Simulation summary

With r2SCAN+U, we obtain for K2FePuO6 (space group Fm-3m) a hull distance of 33 meV atom⁻¹ and a calculated density of 6.01 g cm⁻³.

With r²SCAN, we obtain for Gd2VO4(AsO4) (space group I-4m2) a hull distance of 0.0 meV atom⁻¹, a cohesive energy per atom of 6.10 eV/atom and a calculated density of 5.76 g cm⁻³.